Simulation summary

hybrid DFT (HSE06) gives triclinic Au3LaAs2 (P-1, #2) a calculated energy band gap of 0.00 eV.

TASK gives monoclinic BiBa6B3S12 (P21/c, #14) (on the r2SCAN+rVV10 structure) a calculated energy band gap of 3.51 eV.

hybrid DFT (HSE06) predicts that rhombohedral Nb4AgS8 (R3m, #160) has a calculated energy band gap of 0.00 eV.

In the lab, MgTe (phase not stated) shows a band gap of 3.5 eV (approximate value). LAK predicts that MgTe (Cmc21) has a calculated energy band gap of 3.22 eV.

r²SCAN+rVV10 predicts that tetragonal Al3Tl5Se8 (P-42m, #111) has a calculated energy band gap of 0.89 eV.

hybrid DFT (HSE06) predicts that triclinic ZnCu3F8 (P1, #1) has a calculated energy band gap of 4.26 eV.

HSEsol predicts that trigonal Ti3Br2Cl4 (P3m1, #156) (on the lattice of Zr3Br2Cl4) has a calculated energy band gap of 0.54 eV.

hybrid DFT (HSE06) predicts that rhombohedral InNa2SbCl6 (R3, #146) has a calculated energy band gap of 3.47 eV.

hybrid DFT (HSE06) gives K2PtTe3O12 (R-3m) a calculated energy band gap of 2.82 eV.

HISS gives monoclinic NbTaCa4N6 (C2, #5) a calculated energy band gap of 2.71 eV.

hybrid DFT (HSE06) predicts that Ba2TmSbO6 (Fm-3m) (remark: 4f levels left out) has a calculated energy band gap of 5.53 eV.

hybrid DFT (HSE06) gives wolframite indium tantalate a calculated energy band gap of 5.32 eV.

hybrid DFT (HSE06) predicts that SrCaNp2O8 (P2/c) has a calculated energy band gap of 3.03 eV.

GW (G₀W₀@r²SCAN) predicts that tetragonal ZnCdS2 (I-42d, #122) has a calculated energy band gap of 2.88 eV.

DFT (PBEsol) gives orthorhombic AlIn5N3Sb3 (Amm2, #38) a calculated energy band gap of 0.00 eV.

hybrid DFT (HSE06) gives Hf7AlC2N2 (Pmm2) (+3% biaxial strain in the (001) plane) a calculated energy band gap of 0.00 eV.

hybrid DFT (HSE06) gives cubic YNa3O3 (Pm-3m, #221) a calculated energy band gap of 3.19 eV.

r²SCAN+rVV10 gives rhombohedral Pt4Ru (R-3m, #166) a calculated energy band gap of 0.00 eV.

hybrid DFT (HSE06) gives Fr3BrF2 (Immm) a calculated energy band gap of 5.17 eV.

r²SCAN+U gives VO(SO4) (P-1) a calculated energy band gap of 1.11 eV.

PBEsol+DMFT gives CaPd4O8 (R-3m) a calculated energy band gap of 0.82 eV.

DFT (r2SCAN) predicts that VW2 (Fmmm) has a calculated energy band gap of 0.00 eV.

In the lab, NiAs (P63/mmc) shows a band gap of 0 eV (niccolite, metallic, no gap). LDA (VWN) predicts that niccolite (nickel arsenide) has a calculated energy band gap of 0.00 eV.

M08-HX gives InS3 (P1) a calculated energy band gap of 4.12 eV.